We ran r2SCAN meta-GGA on Eu5Pt2 (C2/c) and found that its states at the Fermi level per eV per atom of its element (Eu 5d) is 0.54, its states at the Fermi level per eV per atom of its element (Eu 4f) is 0.33 and its states at the Fermi level per eV per atom of its element (Pt 5d) is 0.12.
When monoclinic intermetallic V2Ni3Ir4 (C2/m) is calculated with r2SCAN meta-GGA, the states at the Fermi level per eV per atom of its element (V 3d) is 0.92, the states at the Fermi level per eV per atom of its element (Ni 3d) is 1.01 and the states at the Fermi level per eV per atom of its element (Ir 5d) is 0.70.
We ran r2SCAN meta-GGA on monoclinic Ca2GaTcO6 (calcium gallium technetium oxide) (P21/c) and found that its states at the Fermi level per eV per atom of its element (Ca 3d) is 0.025, its states at the Fermi level per eV per atom of its element (Ga 4s) is 0.019, its states at the Fermi level per eV per atom of its element (Ga 4p) is 0.012, its states at the Fermi level per eV per atom of its element (Tc 4d) is 1.06 and its states at the Fermi level per eV per atom of its element (O 2p) is 0.14.
We ran r2SCAN meta-GGA on orthorhombic intermetallic La3NiZn2 (Pnma) and found that its states at the Fermi level per eV per atom of its element (La 5d) is 1.03, its states at the Fermi level per eV per atom of its element (La 4f) is 0.12, its states at the Fermi level per eV per atom of its element (Ni 3d) is 0.34 and its states at the Fermi level per eV per atom of its element (Zn 3d) is 0.011.
When DyRh2Si2 (I4/mmm) is calculated with r2SCAN meta-GGA, the states at the Fermi level per eV per atom of its element (Dy 5d) is 0.67, the states at the Fermi level per eV per atom of its element (Rh 4d) is 0.39 and the states at the Fermi level per eV per atom of its element (Si 3p) is 0.24.
When monoclinic intermetallic Mn2Pd3Au4 (C2/m) is calculated with r2SCAN meta-GGA, the states at the Fermi level per eV per atom of its element (Mn 3d) is 0.18, the states at the Fermi level per eV per atom of its element (Pd 4d) is 0.23 and the states at the Fermi level per eV per atom of its element (Au 5d) is 0.069.
When tetragonal NdSb (neodymium antimonide) (P4/mmm) is calculated with r2SCAN+rVV10, the states at the Fermi level per eV per atom of its element (Nd 5d) is 0.38, the states at the Fermi level per eV per atom of its element (Sb 5s) is 0.011 and the states at the Fermi level per eV per atom of its element (Sb 5p) is 0.16.
When hexagonal BaAg3Te3 (barium silver telluride) (P63/m) is calculated with r2SCAN+rVV10, the states at the Fermi level per eV per atom of its element (Ag 4d) is 0.22, the states at the Fermi level per eV per atom of its element (Ba 5d) is 0.20, the states at the Fermi level per eV per atom of its element (Te 5s) is 0.009 and the states at the Fermi level per eV per atom of its element (Te 5p) is 1.05.
When tetragonal intermetallic Ni4Pd5Cu (P4/mmm) is calculated with r2SCAN meta-GGA, the states at the Fermi level per eV per atom of its element (Ni 3d) is 1.66, the states at the Fermi level per eV per atom of its element (Pd 4d) is 0.66 and the states at the Fermi level per eV per atom of its element (Cu 3d) is 0.21.
We ran r2SCAN+rVV10 on trigonal PtTeSe (P3m1) and found that its states at the Fermi level per eV per atom of its element (Pt 5d) is 0.27, its states at the Fermi level per eV per atom of its element (Te 5s) is 0.022, its states at the Fermi level per eV per atom of its element (Te 5p) is 0.32 and its states at the Fermi level per eV per atom of its element (Se 4p) is 0.22.
We ran r2SCAN meta-GGA on orthorhombic intermetallic Sr2Ni2Cu (Immm) and found that its states at the Fermi level per eV per atom of its element (Sr 4d) is 0.25, its states at the Fermi level per eV per atom of its element (Ni 3d) is 0.40 and its states at the Fermi level per eV per atom of its element (Cu 3d) is 0.098.
We ran r2SCAN meta-GGA on Cu3Au12In (P4/mmm) and found that its states at the Fermi level per eV per atom of its element (Cu 3d) is 0.080, its states at the Fermi level per eV per atom of its element (Au 5d) is 0.11, its states at the Fermi level per eV per atom of its element (In 5s) is 0.12 and its states at the Fermi level per eV per atom of its element (In 5p) is 0.49.
We ran r2SCAN meta-GGA on tetragonal MgIrPd2B (magnesium iridium palladium boride) (P4/mmm) and found that its states at the Fermi level per eV per atom of its element (Ir 5d) is 0.14, its states at the Fermi level per eV per atom of its element (Pd 4d) is 0.097 and its states at the Fermi level per eV per atom of its element (B 2p) is 0.042.
We ran r2SCAN meta-GGA on tetragonal intermetallic Ti2TaZn3 (P4/mmm) and found that its states at the Fermi level per eV per atom of its element (Ti 3d) is 0.81, its states at the Fermi level per eV per atom of its element (Ta 5d) is 0.67 and its states at the Fermi level per eV per atom of its element (Zn 3d) is 0.014.
When rhombohedral Y4Se2S (R-3m) is calculated with r2SCAN+rVV10, the states at the Fermi level per eV per atom of its element (Y 4d) is 0.81, the states at the Fermi level per eV per atom of its element (Se 4p) is 0.078 and the states at the Fermi level per eV per atom of its element (S 3p) is 0.076.
When hexagonal Zr5Sn3N (zirconium tin nitride) (P63/mcm) is calculated with r2SCAN meta-GGA, the states at the Fermi level per eV per atom of its element (Zr 4d) is 0.78, the states at the Fermi level per eV per atom of its element (Sn 5s) is 0.005, the states at the Fermi level per eV per atom of its element (Sn 5p) is 0.11 and the states at the Fermi level per eV per atom of its element (N 2p) is 0.084.
When MgPd5In4 (P4/mmm) is calculated with r2SCAN meta-GGA, the states at the Fermi level per eV per atom of its element (Pd 4d) is 0.21, the states at the Fermi level per eV per atom of its element (In 5s) is 0.084 and the states at the Fermi level per eV per atom of its element (In 5p) is 0.32.
When Zr3AsTe3 (P21/m) is calculated with r2SCAN+rVV10, the states at the Fermi level per eV per atom of its element (Zr 4d) is 0.85, the states at the Fermi level per eV per atom of its element (As 4s) is 0.004, the states at the Fermi level per eV per atom of its element (As 4p) is 0.059, the states at the Fermi level per eV per atom of its element (Te 5s) is 0.008 and the states at the Fermi level per eV per atom of its element (Te 5p) is 0.14.
When monoclinic Y5SbS5 (C2/m) is calculated with r2SCAN+rVV10, the states at the Fermi level per eV per atom of its element (Y 4d) is 0.51, the states at the Fermi level per eV per atom of its element (Sb 5s) is 0.003, the states at the Fermi level per eV per atom of its element (Sb 5p) is 0.087 and the states at the Fermi level per eV per atom of its element (S 3p) is 0.051.
We ran r2SCAN meta-GGA on orthorhombic Y3GeO2 (Immm) and found that its states at the Fermi level per eV per atom of its element (Y 4d) is 0.53, its states at the Fermi level per eV per atom of its element (Ge 4s) is 0.005, its states at the Fermi level per eV per atom of its element (Ge 4p) is 0.36 and its states at the Fermi level per eV per atom of its element (O 2p) is 0.057.
When hexagonal AuHf4N2S (P-6m2) is calculated with r2SCAN meta-GGA, the states at the Fermi level per eV per atom of its element (Au 5d) is 0.11, the states at the Fermi level per eV per atom of its element (Hf 5d) is 0.49, the states at the Fermi level per eV per atom of its element (N 2p) is 0.063 and the states at the Fermi level per eV per atom of its element (S 3p) is 0.060.
We ran r2SCAN meta-GGA on monoclinic Pt8SiB2 (C2/m) and found that its states at the Fermi level per eV per atom of its element (Pt 5d) is 0.31, its states at the Fermi level per eV per atom of its element (Si 3p) is 0.16 and its states at the Fermi level per eV per atom of its element (B 2p) is 0.12.
When cubic CaFe4As12 (calcium iron arsenide) (Im-3) is calculated with r2SCAN meta-GGA, the states at the Fermi level per eV per atom of its element (Ca 3d) is 0.15, the states at the Fermi level per eV per atom of its element (Fe 3d) is 0.81, the states at the Fermi level per eV per atom of its element (As 4s) is 0.016 and the states at the Fermi level per eV per atom of its element (As 4p) is 0.16.
We ran r2SCAN meta-GGA on orthorhombic La4Si7 (lanthanum silicide) (C2221) and found that its states at the Fermi level per eV per atom of its element (La 5d) is 0.54, its states at the Fermi level per eV per atom of its element (La 4f) is 0.12 and its states at the Fermi level per eV per atom of its element (Si 3p) is 0.23.
We ran r2SCAN meta-GGA on SrPt2InSn (P21/m) and found that its states at the Fermi level per eV per atom of its element (Sr 4d) is 0.44, its states at the Fermi level per eV per atom of its element (Pt 5d) is 0.26, its states at the Fermi level per eV per atom of its element (In 5s) is 0.050, its states at the Fermi level per eV per atom of its element (In 5p) is 0.57, its states at the Fermi level per eV per atom of its element (Sn 5s) is 0.073 and its states at the Fermi level per eV per atom of its element (Sn 5p) is 0.46.
When tetragonal YRu2RhB (yttrium ruthenium rhodium boride) (P4/mmm) is calculated with r2SCAN meta-GGA, the states at the Fermi level per eV per atom of its element (Y 4d) is 0.31, the states at the Fermi level per eV per atom of its element (Ru 4d) is 0.76, the states at the Fermi level per eV per atom of its element (Rh 4d) is 0.40 and the states at the Fermi level per eV per atom of its element (B 2p) is 0.19.
We ran r2SCAN meta-GGA on orthorhombic intermetallic CaMg2Zn (Cmcm) and found that its states at the Fermi level per eV per atom of its element (Ca 3d) is 0.75 and its states at the Fermi level per eV per atom of its element (Zn 3d) is 0.004.
When tetragonal intermetallic Y2Ir4CuGa3 (P-4m2) is calculated with r2SCAN meta-GGA, the states at the Fermi level per eV per atom of its element (Y 4d) is 0.34, the states at the Fermi level per eV per atom of its element (Ir 5d) is 0.47, the states at the Fermi level per eV per atom of its element (Cu 3d) is 0.12, the states at the Fermi level per eV per atom of its element (Ga 4s) is 0.049 and the states at the Fermi level per eV per atom of its element (Ga 4p) is 0.30.
When NbMnCo (Imma) is calculated with r2SCAN meta-GGA, the states at the Fermi level per eV per atom of its element (Nb 4d) is 1.31, the states at the Fermi level per eV per atom of its element (Mn 3d) is 0.51 and the states at the Fermi level per eV per atom of its element (Co 3d) is 0.82.
We ran r2SCAN meta-GGA on orthorhombic intermetallic Nb3Mo2Ru (Cmmm) and found that its states at the Fermi level per eV per atom of its element (Nb 4d) is 0.32, its states at the Fermi level per eV per atom of its element (Mo 4d) is 0.75 and its states at the Fermi level per eV per atom of its element (Ru 4d) is 0.48.
We ran r2SCAN meta-GGA on monoclinic intermetallic Sr2Cu2Au (C2/m) and found that its states at the Fermi level per eV per atom of its element (Sr 4d) is 0.52, its states at the Fermi level per eV per atom of its element (Cu 3d) is 0.060 and its states at the Fermi level per eV per atom of its element (Au 5d) is 0.050.
We ran r2SCAN meta-GGA on hexagonal intermetallic MnFe3 (P-6m2) and found that its states at the Fermi level per eV per atom of its element (Mn 3d) is 0.39 and its states at the Fermi level per eV per atom of its element (Fe 3d) is 0.74.